BeAs2 (space group P21/c) / r2SCAN / upper limit of the phonon spectrum: 593 cm^-1 / maximum ω_LO(Γ): 593 cm^-1 / DOS-weighted average phonon frequency ω_av: 290 cm^-1 / Θ_D from the first moment of the phonon DOS: 556 K / width of the widest forbidden frequency range between phonon bands: 185 cm^-1 / phonon zero-point energy E_ZP: 53.9 meV atom⁻¹
orthorhombic Pt2AuZn4 (space group Cmmm, orthorhombic) / r2SCAN / lightness (L*): 82 / color coordinate a*: 0.00 / color parameter b*: 10 / CIELAB chroma C*: 10
LiSr3MoO6 (space group C2/c) / r²SCAN+U / valence-band hole effective mass at an angle of 4° to a: 5.7 m0 / hole effective mass along b: 8.7 m0 / hole effective mass at 4° from the normal to the ab plane: 22 m0
rhombohedral Ba4MgSe5 (space group R-3m, rhombohedral) / rVV10 / calculated E_gap: 1.73 eV
tetragonal LiAgGa2S4 (space group I-4, tetragonal) / DD-r²SCANH / calculated minimum direct energy gap: 3.774 eV
KCoI3 (space group P63/mmc) / r²SCAN+U+rVV10 / conduction-band effective mass: 11.00 m0
I-42d CuGaS2(101) on I4/mmm BaO2(110) / r²SCAN+rVV10 / W_sep: 0.545 J/m^2 / shortest nearest-neighbour distance across the interface: 1.89 Å / interface dipole potential step ΔV: 1.69 eV
hexagonal La2CuAgSi2 (space group P-6m2, hexagonal) / r2SCAN / mean net atomic charge of La from Bader analysis: 1.58 e / mean net atomic charge of Cu from Bader analysis: -0.43 e / mean net atomic charge of Ag from Bader analysis: -0.70 e / mean net atomic charge of Si from Bader analysis: -1.01 e
monoclinic AgNpBr5 (space group C2/c, monoclinic) / r²SCAN+U / formation enthalpy: -1.25 eV per atom
tetragonal ScCo2RhB (space group P4/mmm, tetragonal) / r2SCAN / R(450 nm): 50 % / R(550 nm): 52 % / R(633 nm): 57 % / R(650 nm): 59 %
monoclinic ferric borate (FeBO3) (space group P21/c, monoclinic) / r²SCAN+U shifted to the HSE06 gap / static refractive index n(0): 1.88 / high-frequency dielectric constant ε_∞: 3.55 / n(589 nm): 1.95 / birefringence Δn at long wavelengths: 0.155 / birefringence at 589 nm: 0.182 / Abbe number V_d: 17 [experiment: FeBO3 (calcite type, R-3c): refractive index 2.1 (single crystal, at 525 nm)]
tetragonal LaAuBi2 (space group P4/nmm, tetragonal) / r²SCAN+rVV10 / mean net atomic charge of La from Bader analysis: 1.50 e / mean net atomic charge of Au from Bader analysis: -0.71 e / mean net atomic charge of Bi from Bader analysis: -0.39 e